DFT results

YRuAl [Pnma, orthorhombic]
functional: r2SCAN meta-GGA
interband ε2 at 3 eV: 12
interband ε2 at 5 eV: 6.1

Ca2GaSn [Amm2, orthorhombic]
functional: r2SCAN meta-GGA
interband ε2 at 3 eV: 13
interband ε2 at 5 eV: 6.4

YRh3Ge2 [Imma, orthorhombic]
functional: r2SCAN meta-GGA
interband ε2 at 0.5 eV: 48
interband ε2 at 0.75 eV: 51
interband ε2 at 1 eV: 40
interband ε2 at 1.25 eV: 34
interband ε2 at 1.5 eV: 30
interband ε2 at 2 eV: 20

Fe4Ge [I4/m]
functional: r2SCAN meta-GGA
interband ε2 at 3 eV: 14
interband ε2 at 5 eV: 7.4

Mg2NiCu [Fm-3m, cubic]
functional: r2SCAN meta-GGA
interband ε2 at 3 eV: 8.0
interband ε2 at 5 eV: 4.3

YSc2Ag4Si4 [Immm, orthorhombic]
functional: r2SCAN meta-GGA
interband ε2 at 3 eV: 16
interband ε2 at 5 eV: 7.9

TaNb15 [Cmmm, orthorhombic]
functional: r2SCAN meta-GGA
interband ε2 at 3 eV: 19
interband ε2 at 5 eV: 22

Y2Cu2Se [R-3m, rhombohedral]
functional: r2SCAN meta-GGA
interband ε2 at 3 eV: 6.9
interband ε2 at 5 eV: 5.2